* Sr2LaIn2Sb4 [C2/m]: r²SCAN+rVV10 energy of formation -0.9 eV/atom
* monoclinic scandium dioxide [C2/m, #12], S replacing O (S_O), site 4i at 0.4 0 0.55: HSE transition level above valence band (+3/+2) 0.27 eV, transition level below conduction band (+3/+2) 5.04 eV, transition level above valence band (+2/0) 1.61 eV, transition level below conduction band (+2/0) 3.70 eV
* cubic TiMnFeSn [F4̄3m, #216]: r²SCAN interband ε2 (3 eV) 13, interband ε2 (5 eV) 9.8
* monoclinic RbNbOBr₄ [C2, #5]: r²SCAN+rVV10 rms displacement along one axis at 298 K (Rb) 0.177 Å, rms displacement along one axis at 298 K (Nb) 0.111 Å, rms displacement along one axis at 298 K (O) 0.133 Å, rms displacement along one axis at 298 K (Br) 0.144 Å
* V6SiO8 [P63mc]: HSE largest atomic moment 2.10 μB, magnetisation 0.00 T
* monoclinic Sr₂GeAsN [P2₁/m, #11]: r²SCAN quadrupole coupling size (As) 103 MHz, highest NQR line (As) 54.6 MHz, field gradient Vzz (N) 2.84 ×10²¹ V/m², field gradient's asymmetry (N) 0.26, quadrupole coupling size (N) 1.41 MHz, highest NQR line (N) 1.14 MHz
* monoclinic KTlHg₂Cl₆ [C2/c, #15]: r²SCAN+rVV10 energy above hull 42 meV/atom, cohesive energy 2.46 eV/atom, density 5.02 g/cm³, formation energy with spin-orbit coupling -1.177 eV/atom
* cubic YZrW₄ [F4̄3m, #216]: r²SCAN energy of formation 0.1 eV/atom
* face-centered cubic Ag(110) on cubic SrF₂(110), coincidence cell 4: r²SCAN+rVV10 shortest distance across 2.56 Å, interface dipole 1.25 eV
* rhombohedral CoCrO₃ [R3c, #161]: r²SCAN density 5.83 g/cm³, energy above competing phases 31 meV/atom, cohesive energy 5.20 eV/atom
* trigonal FeIn₂O₄(OH) [P3m1, #156]: HSE computed least direct gap 3.24 eV
* wurtzite magnesium telluride: r²SCANh computed band gap 3.6 eV; vs measured: band gap = 3.49 eV (β, wurtzite, direct)
* BiAl2Se4 [P4/nnc], F on Se's site: r²SCAN+rVV10 with HSE06 band edges (remark: further charges may be stable) emission width at 300 K (hole capture at charge -1) 0.57 eV
* Sr3Ir2Zn3 [Cmcm]: r²SCAN permittivity at 633 nm (ε1) -1.2, permittivity at 633 nm (ε2) 16
* rutile tin(IV) oxide, Cu replacing Sn (Cu_Sn), in the growth that favours it most: r²SCAN with HSE06 band edges formation energy with Fermi level in mid gap 2.85 eV
* rhombohedral B₅PAs₃Sb [R3m, #160], -1% biaxial strain in the (0001) plane: HSE computed band gap 1.0 eV
* cubic Zr₄O [Pm3̄m, #221]: GGA-PBEsol volume 18 Å³/atom
* Th2Cu2Sn [Cmmm]: r²SCAN+rVV10 net moment 0.0 μB/atom
* LiReO₂F₄ in bilayer form: r²SCAN+rVV10 work of separation 0.297 J/m², shear stiffness 38.2 GPa/nm, gap between the layers' outermost nuclei 1.80 Å
* hexagonal Ba₃Mn₂TiO₉ [P6₃/mmc, #194]: r²SCAN+U nearest neighbours (Mn–O) 1.91 Å, nearest neighbours (Ti–O) 1.99 Å, nearest neighbours (Ba–O) 2.83 Å
* tetragonal Sr₃SiO₅(110) on trigonal SiO₂(101̄0): r²SCAN+rVV10 shortest distance across 1.58 Å
* orthorhombic Au₂SnS₃ [Cmc2₁, #36]: r²SCAN+rVV10 and r²SCAN largest shear thickness coupling k2 1.8 %, largest clamped film e31f 0.19 C/m², largest harvesting figure 0.45 GPa
* ZrTiInN [P-3m1]: r²SCAN colour CIELAB (L*) 79, colour CIELAB (a*) -2, colour CIELAB (b*) 3, colour CIELAB (C*) 3
* rhombohedral Rh₇As₅Se₁₁ [R3, #146], temperature: 600, bands: hse06, carriers: electrons, doping: 19: AMSET without the carriers' screening of phonons (r²SCAN's bands fitted to HSE06's, with spin-orbit coupling) Seebeck coefficient with 10¹⁹ electrons per cm³ at 600 K by AMSET -435 μV/K, peak power factor with electrons at 600 K by AMSET 57.5 μW/(cm K²), peak power factor with electrons at 600 K by AMSET along the best axis 64.2 μW/(cm K²), ratio of the best axis's peak power factor with electrons at 600 K by AMSET to the worst axis's at that doping 1.5, peak figure of merit with electrons at 600 K for an assumed lattice 1.69
* monoclinic C₇H₅P [Pc, #7], on the lattice of C7H5As: rVV10 bulk modulus 7 GPa
* rhombohedral Tl₂MnSnCl₆ [R3̄, #148]: r²SCAN+U+rVV10 net moment 0.0 μB/atom
* tetragonal Hf₂TiPd₄Sb₄ [I4̄2m, #121]: r²SCAN hole mass (in the ab plane) 0.38 m_e, hole mass (along c) 24 m_e
* KYZnCl6 [P-31c]: r²SCAN+rVV10 quadrupole coupling size (Cl) 11.3 MHz, highest NQR line (Cl) 6.39 MHz
* tetragonal Pd₂CuSn [I4/mmm, #139], -1.5% biaxial strain in the (010) plane: r²SCAN density of states within about 0.2 eV of the Fermi level 0.385 states/eV per atom, mean Fermi velocity 8.163 10⁵ m/s, energy relative to the unstrained cell 1.798 meV/atom, mean in-plane stress, positive in tension -1.352 GPa
* tetragonal BaAg₂AlTe₄ [I4̄2m, #121]: r²SCAN+rVV10 states at the Fermi level per eV per atom of its element (Ag 4d) 0.24, states at the Fermi level per eV per atom of its element (Ba 5d) 0.095, states at the Fermi level per eV per atom of its element (Al 3p) 0.067, states at the Fermi level per eV per atom of its element (Te 5s) 0.013, states at the Fermi level per eV per atom of its element (Te 5p) 0.59
* CsVH2Cl8 [C2/m]: r²SCAN+rVV10 volume 25 Å³/atom
* orthorhombic Sc₆Ag₅Sn [Immm, #71]: r²SCAN permittivity at 633 nm (ε1) -0.58, permittivity at 633 nm (ε2) 11